Compound  Space group  Theory  Result
Ni2YSi2  I4/mmm  DFT (PBEsol)  conventional cell volume (10 atoms) 145.6 Å³
Cu2Mg2Ba3As4  P-3m1  hybrid DFT (HSE06)  volume of the unit cell (Z = 1) 285.8 Å³